DFT-r2SCAN run on Y3NiGa3Si2 [P-62m, hexagonal] finished: unit-cell volume = 168.4 Å³, number of atoms in the cell = 9
DFT-r2SCAN run on SrLaF5 [I4_1md, tetragonal] finished: unit-cell volume (Z = 4) = 389.5 Å³
DFT-r2SCAN run on FeCo2Pd [Fm-3m, cubic] finished: unit-cell volume (16 atoms) = 199.5 Å³
DFT-r2SCAN run on Ba3Pt2Sb3 [Cmcm, orthorhombic] finished: unit-cell volume (32 atoms) = 1018 Å³, volume per atom = 31.80 Å³
DFT-HSE06 run on FePt3 [I4/mmm, tetragonal] finished: unit-cell volume = 118.1 Å³, number of formula units Z = 2
DFT-r2SCAN run on Ag3F8 [P-1, triclinic] finished: unit-cell volume (11 atoms) = 155.5 Å³
r2SCAN+rVV10 run on VNi2Al [P4/mmm, tetragonal] finished: unit-cell volume = 46.45 Å³, number of atoms in the cell = 4
DFT-HSE06 run on Y2HfO5 [Cmcm, orthorhombic] finished: unit-cell volume = 493.8 Å³, number of formula units Z = 4
DFT-PBE run on Tm3GeO [Pm-3m] finished: unit-cell volume = 97.40 Å³, number of formula units Z = 1, volume per atom = 19.48 Å³
r2SCAN+U run on VO2F [P31] finished: unit-cell volume (24 atoms) = 287.5 Å³, volume per atom = 11.98 Å³
r2SCAN+rVV10 run on TaNbNi2Al4 [Cm, monoclinic] finished: unit-cell volume = 231.2 Å³, number of formula units Z = 2
DFT-r2SCAN run on CrPd4 [I4/m, tetragonal] (remark: not the ground state) finished: unit-cell volume (Z = 2) = 148.3 Å³, volume per atom = 14.83 Å³
DFT-r2SCAN run on HfPtSi [Imm2, orthorhombic] finished: unit-cell volume (12 atoms) = 197.5 Å³, volume per atom = 16.46 Å³
DFT-PBE run on Ga4AsSb3 [Pmm2, orthorhombic] finished: unit-cell volume = 227.0 Å³, number of formula units Z = 1, volume per atom = 28.38 Å³
DFT-PBE run on NbAsO5 [P4/nmm, tetragonal] finished: unit-cell volume = 190.0 Å³, number of formula units Z = 2
r2SCAN+rVV10 run on C32H24N2O2 [C2, monoclinic] finished: unit-cell volume = 1159 Å³, number of atoms in the cell = 120, volume per atom = 9.660 Å³
revTPSS run on UCaO4 [R-3m, rhombohedral] finished: unit-cell volume (hexagonal axes) = 230.5 Å³, number of atoms in the cell = 18
DFT-PBEsol run on Mg2Zn2S3Se [R3m, rhombohedral] finished: unit-cell volume (hexagonal axes, 24 atoms) = 519.3 Å³, volume per atom = 21.64 Å³
DFT-PBEsol run on TaRu4Al3 [P4/mmm, tetragonal] finished: unit-cell volume = 110.1 Å³, number of atoms in the cell = 8, volume per atom = 13.77 Å³
r2SCAN+D3(BJ) run on Al3Si [Pm-3m, cubic] finished: unit-cell volume (Z = 1) = 60.15 Å³
SevenNet-0 (machine-learned potential) run on hcp Pd [P63/mmc] finished: unit-cell volume (2 atoms) = 30.94 Å³
PET-OMat-S (machine-learned potential) run on MgZnLa2Sn2 [Immm] finished: unit-cell volume (12 atoms) = 333.5 Å³
OFR2 run on IrSn [Cmcm] finished: unit-cell volume = 153.8 Å³, number of atoms in the cell = 8, volume per atom = 19.23 Å³
DFT (LDA) run on In2PBi [I-42d, tetragonal] finished: unit-cell volume = 481.4 Å³, number of atoms in the cell = 16
r2SCAN+U run on NiRh2O4 [Imma, orthorhombic] finished: unit-cell volume = 308.0 Å³, number of atoms in the cell = 28
DFT-r2SCAN run on Pd4BH3 [Pbam, orthorhombic] finished: unit-cell volume = 155.7 Å³, number of atoms in the cell = 16
DFT-r2SCAN run on TlAuO2 [Imma] finished: unit-cell volume = 258.6 Å³, number of formula units Z = 4
DFT-r2SCAN run on Sr2MgIn8 [P4/mmm, tetragonal] finished: unit-cell volume (Z = 1) = 305.8 Å³
optB88-vdW run on hexagonal MnPtGa [P6_3/mmc, hexagonal] finished: unit-cell volume (Z = 2) = 90.36 Å³
DFT-r2SCAN run on Ni2Ta9S6 [P-62m, hexagonal] finished: unit-cell volume = 301.8 Å³, number of formula units Z = 1
DFT-r2SCAN run on CuPS [Pbcn, orthorhombic] finished: unit-cell volume (24 atoms) = 414.5 Å³, volume per atom = 17.27 Å³
DFT-r2SCAN run on Mn2RhPt [I4/mmm, tetragonal] finished: unit-cell volume (8 atoms) = 113.6 Å³, volume per atom = 14.20 Å³